Computed values

## Ba4Zr3TiO12 [I4mm, #107]
DFT-r2SCAN results
ab-plane effective electron mass: 0.67 mₑ
c-axis electron effective mass: 1.7 mₑ

## CaYPt4In2 [P-6m2, #187]
DFT-r2SCAN results
interband ε_2 at 0.5 eV: 104
interband ε_2 at 0.75 eV: 50
interband ε_2 at 1 eV: 37
interband ε_2 at 1.25 eV: 25
interband ε_2 at 1.5 eV: 15
interband ε_2 at 2 eV: 12